Simulation summary

BaAlSn (No. 187) by r2SCAN+rVV10 => ρ 4.88 g/cm^3, E_coh 3.73 eV/atom, density of states at the Fermi level 0.527 per eV per atom
Tl2GeTe5 (No. 140) by r2SCAN+rVV10 => ρ 7.16 g/cm^3, energy relative to competing phases 13 meV/atom, E_coh 2.84 eV/atom, density of states at the Fermi level 0.06 per eV per atom; vs observed: Tl2GeTe5 (tetragonal, P4/mbm): density 7.34 g/cm³ (X-ray density)
defect chalcopyrite CdAl2Se4 by r2SCAN+rVV10 => ρ 4.48 g/cm^3, energy relative to competing phases -40 meV/atom, E_coh 3.76 eV/atom; vs observed: density 4.5 g/cm³ (tetragonal, chalcopyrite type, experimental)
MgPdAl2 (No. 63) by r2SCAN => ρ 4.48 g/cm^3, energy relative to competing phases 6 meV/atom, E_coh 3.79 eV/atom, density of states at the Fermi level 0.28 per eV per atom